Simulation summary

According to HSEsol, Al substituting for B in cubic BN (1-in-27 replacement) has a calculated maximum bandgap in the neighbourhood of the Fermi energy of 5.525 eV and a calculated energy of the lowest unoccupied state relative to the highest occupied state of 5.525 eV. As measured, undoped BN (zincblende, F-43m) has a band gap of 6.4 eV (300 K).